DFT results

triclinic Cd2Hg4Se3S3 (space group P1) was studied in BLYP+D3 (remark: doubtful: it includes the strain energy of another functional's geometry), where its ΔE_mix vs. Cc CdHg2Se3 and Cc CdHg2S3 equals 2.478 meV/atom.